Measured properties

Task: give the experimental result for CeRu2Si2.
Answer: Sommerfeld coefficient 385 mJ/(mol K²)

Task: give the experimental result for UGe2 (Cmmm, ZrGa2 type).
Answer: Sommerfeld coefficient 32.1 mJ/(mol K²)

Task: give the experimental result for NbB (traces of Nb3B2).
Answer: Sommerfeld coefficient 1.39 mJ/(mol K²)

Task: give the experimental result for CdCNi3 (Pm-3m, cubic anti-perovskite).
Answer: Sommerfeld coefficient 18 mJ/(mol K²)

Q: What Sommerfeld coefficient has been measured for LiV2O4 (Fd-3m, normal spinel, heavy-fermion value at 1 K, 1 K)?
A: 420 mJ/(mol K²).

Q: What Sommerfeld coefficient has been measured for CeIn3 (Pm-3m, AuCu3 type, antiferromagnetic state, low temperature)?
A: 130 mJ/(mol K²).

Task: give the experimental result for Ti0.8Nb0.2.
Answer: Sommerfeld coefficient 9.13 mJ/(mol K²)

Task: give the experimental result for Cu (low-temperature limit).
Answer: Sommerfeld coefficient 0.7 mJ/(mol K²)

Task: give the experimental result for Am (approximate).
Answer: Sommerfeld coefficient 3 mJ/(mol K²)

Q: What Sommerfeld coefficient has been measured for CeCu4Al (below 1 K)?
A: 1999.8 mJ/(mol K²).

Task: give the experimental result for LaRu2Si2 (I4/mmm, ThCr2Si2 type).
Answer: Sommerfeld coefficient 6.5 mJ/(mol K²)

Task: give the experimental result for LiV2O4 (Fd-3m, spinel, low-temperature heavy-fermion state).
Answer: Sommerfeld coefficient 420 mJ/(mol K²)

Task: give the experimental result for Cd.
Answer: Sommerfeld coefficient 0.674 mJ/(mol K²)

Task: give the experimental result for CeCu2Si2 (heavy fermion, low temperature).
Answer: Sommerfeld coefficient 1000 mJ/(mol K²)

Task: give the experimental result for UAuPt4.
Answer: Sommerfeld coefficient 726 mJ/(mol K²)

Task: give the experimental result for Na (low-temperature linear term, rough value).
Answer: Sommerfeld coefficient 1.46 mJ/(mol K²)

Q: What Sommerfeld coefficient has been measured for Ce3Al11 (La3Al11 type, low-temperature value, magnetically ordered phase)?
A: 354 mJ/(mol K²).

Task: give the experimental result for URu2Si2 (polycrystal, antiferromagnetic state, fit over 3-9 K including T^3 lnT term).
Answer: Sommerfeld coefficient 60.5 mJ/(mol K²)

Task: give the experimental result for UNi0.8Fe0.2Al (extrapolated to 0 K with paramagnon T^2 ln T term, non-Fermi liquid).
Answer: Sommerfeld coefficient 273.9 mJ/(mol K²)

Q: What Sommerfeld coefficient has been measured for MoC (nearly stoichiometric, composition closest to 1:1)?
A: 4.4 mJ/(mol K²).

Task: give the experimental result for YPd3.
Answer: Sommerfeld coefficient 3.5 mJ/(mol K²)

Task: give the experimental result for UAuCu4 (F-43m, polycrystal, AuBe5 type, fit 2-30 K, below magnetic ordering).
Answer: Sommerfeld coefficient 102 mJ/(mol K²)

Q: What Sommerfeld coefficient has been measured for Sm (α)?
A: 8.1 mJ/(mol K²).

Task: give the experimental result for Ti0.5Pd0.36Fe0.14 (martensite).
Answer: Sommerfeld coefficient 4.5 mJ/(mol K²)

Task: give the experimental result for CeSn3 (Pm-3m, AuCu3 type, from 1.5-11 K data).
Answer: Sommerfeld coefficient 52.8 mJ/(mol K²)

Q: What Sommerfeld coefficient has been measured for Nb0.9Ta0.1?
A: 7.85 mJ/(mol K²).

Q: What Sommerfeld coefficient has been measured for Zn?
A: 0.66 mJ/(mol K²).

Q: What Sommerfeld coefficient has been measured for Ir?
A: 3.27 mJ/(mol K²).

Task: give the experimental result for LaPd2Sb2 (P4/nmm, polycrystal, CaBe2Ge2 type).
Answer: Sommerfeld coefficient 6.9 mJ/(mol K²)

Q: What Sommerfeld coefficient has been measured for UCo2Ge2 (I4/mmm, LT, ThCr2Si2 type)?
A: 34 mJ/(mol K²).

Task: give the experimental result for Pu.
Answer: Sommerfeld coefficient 17 mJ/(mol K²)

Q: What Sommerfeld coefficient has been measured for Re?
A: 2.29 mJ/(mol K²).